Simulation summary

| formula | symmetry | system | theory | remark | result |
|---|---|---|---|---|---|
| Gd3CuSiS7 | P6_3 | - | r2SCAN and HSE06 | - | highest polar longitudinal optical phonon frequency 572 cm-1 |
| SrBeSbH | P3m1 | - | PET-OMat-S (machine-learned potential) | - | enthalpy of formation -0.60 eV atom⁻¹ |
| GaRh3O6 | R3 | temperature: 300 | r2SCAN | - | largest principal value of the r2SCAN BTE lattice thermal conductivity tensor at 300 K 31.42 W/mK; κL (avg., isotopically pure, 300 K, r2SCAN-BTE) 30.93 W/mK; four-phonon contribution to the total scattering rate of heat-carrying phonons at 300 K (BTE, r2SCAN) 3.0 %; MFP below which phonons contribute 50% of κ_lat at 300 K (r²SCAN, BTE) 144.4 nm; a-axis lattice thermal conductivity at 300 K (r2SCAN, phonon BTE) 31.42 W/mK; BTE-calculated b-direction phonon thermal conductivity κph at 300 K in r2SCAN 31.42 W/mK |
| C26H34O8 | P1 | - | r2SCAN+rVV10 | - | enthalpy of formation -0.28 eV atom⁻¹ |
| La3Mg2Ga9 | Immm | - | r2SCAN | - | calculated density 6.17 g/cm³; signed distance to the hull of all other phases (positive above) 32 meV atom⁻¹; cohesive energy 3.48 eV atom⁻¹; density of states at the Fermi level 0.30 per eV per atom |
| YAu2ZnGa | I-4m2 | - | r2SCAN | - | D(EF) 0.43 per eV per atom |
| Y4TiO4Se4 | C2/m | - | r2SCAN shifted to the HSE06 gap | - | static refractive index n(0) 2.67; high-frequency dielectric constant 7.13; n(589 nm) 2.34; Δn (long-wavelength limit) 0.612; Δn(589 nm) 0.717; direct absorption edge (α = 1 μm⁻¹) 1.31 eV |
| K7SrLu2B15O30 | R32 | - | r2SCAN with spin–orbit coupling | - | valence-band spin splitting 11 meV; valence-band spin-splitting strength αv 0.11 eV Å; spin-orbit-induced spin splitting in the conduction band 0.00 meV |
| In5Si2 | R-3m | - | r2SCAN | - | calculated VBM–CBM gap 0.00 eV |
| ZnGa2SeS3 | P1 | electrons | HSE06 with spin–orbit coupling | - | peak relaxation-time-normalized power factor at 300 K with S at least 100 μV K⁻¹ in absolute value 1.9 ×10¹⁰ W/(m K² s); peak relaxation-time-normalized power factor at 600 K with S at least 100 μV K⁻¹ in absolute value 5.2 ×10¹⁰ W/(m K² s); peak relaxation-time-normalized power factor at 900 K with S at least 100 μV K⁻¹ in absolute value 13 ×10¹⁰ W/(m K² s) |
| Sc3OsC4 | C2/m | - | r2SCAN | - | spectral position of the reflectivity minimum 540 nm; reflectance at the dip minimum 42 % |
| Ba2Cu3AgAs4 | P-4m2 | - | r2SCAN | - | average interband dielectric loss factor ε″ over the 800–2500 nm band 18 |
| cubic In2O3(100) on top of tetragonal Ca2ZnN2(001) | - | - | r2SCAN+rVV10 | - | shortest distance across the interface 2.05 Å |
| Zn2Cd2SeS3 | P1 | - | PBEsol | without LO-TO splitting | highest optical phonon frequency at Γ 329 cm-1 |
| Cu3Zn2Si | P6_3/mmc | - | r2SCAN | - | ħω_p (intraband, unscreened) 6.02 eV; lowest unscreened intraband plasma energy over electric-field directions 5.57 eV; ħω of the lowest plasmon 16.26 eV; −ε1/ε2 at 633 nm 0.13; solar energy absorption of an opaque layer 34 %; visible transmittance T_vis at a film thickness of 10 nm 12 % |
| CuCr5Se8 | F-43m | at 600 K | r2SCAN | - | phonon frequency below which 50% of the heat is carried 44 cm-1; phonon frequency below which 90% of the heat is carried 92 cm-1 |
| La6CoSn2 | P-62m | - | PET-OMat-S (machine-learned potential) | - | wavenumber of the lowest-lying optical phonon at the Brillouin zone centre (negative if imaginary) 36.63 cm-1 |
| InB3N3P | R3m | - | PBEsol | - | calculated lowest direct band-gap energy E_dir 0.261 eV |
| HfNi4Pt | F-43m | - | SevenNet-l3i5 (machine-learned potential) | - | enthalpy of formation -0.52 eV atom⁻¹ |
| NiAsTe4 | P2/m | - | r2SCAN+rVV10 | - | Vzz(Ni) -1.07 ×10²¹ V/m²; η of the EFG at Ni 0.85; Ni quadrupolar coupling magnitude 4.20 MHz; position of the highest-frequency peak in the nickel NQR spectrum 2.34 MHz; Vzz(As) 4.11 ×10²¹ V/m²; η of the EFG at As 0.09 |
| Ba7Al13 | P-3m1 | - | r2SCAN | - | Fermi-level DOS projected onto Ba 5d orbitals (per eV per Ba atom) 0.39; Fermi-level DOS projected onto Al 3p orbitals (per eV per Al atom) 0.27 |
| Li2Ni3(P2O7)2 | P21/c | - | r2SCAN+U | - | K0 91 GPa |
| MnCuAu2 | I4/mmm | - | r2SCAN | - | ħω_p (intraband, unscreened) 6.24 eV; −ε1/ε2 at 633 nm 0.42; solar energy absorption of an opaque layer 31 %; visible transmittance T_vis at a film thickness of 10 nm 26 %; average interband dielectric loss factor ε″ over the 800–2500 nm band 38 |
| BaGe2P2 | P4_2mc | holes | HSE06 with spin–orbit coupling | - | thermopower at 600 K for a doping level of 1e+18 cm⁻³ 452 μV K⁻¹; thermopower at 600 K for a doping level of 1e+19 cm⁻³ 260 μV K⁻¹; thermopower at 600 K for a doping level of 1e+20 cm⁻³ 112 μV K⁻¹; thermopower at 600 K for a doping level of 1e+21 cm⁻³ 70 μV K⁻¹ |